Compound & Space group & Case & Functional & Thermopower at 900 K for a doping level of 1e+18 cm⁻³ [μV K⁻¹] & Thermopower at 900 K for a doping level of 1e+19 cm⁻³ [μV K⁻¹] & Thermopower at 900 K for a doping level of 1e+20 cm⁻³ [μV K⁻¹] & Thermopower at 900 K for a doping level of 1e+21 cm⁻³ [μV K⁻¹] \\
\hline
Ca3LaRhO6 & R-3c & electrons & r2SCAN with spin–orbit coupling & -859 & -660 & -462 & -262 \\